| compound | space group | method | figure of merit zT at 900 K and optimal electron doping, with κ_l scaled from its 300 K value |
|---|---|---|---|
| lithium metaborate | I-42d | derived from AMSET without the carriers' screening of phonons (r²SCAN's bands fitted to HSE06's, with spin-orbit coupling), and from the phonons' Boltzmann equation (r²SCAN) | 0.0185 |
| ZnSiAsP | I212121 | derived from AMSET without the carriers' screening of phonons (r²SCAN's bands fitted to HSE06's, with spin-orbit coupling), and from the phonons' Boltzmann equation (r²SCAN) | 0.52 |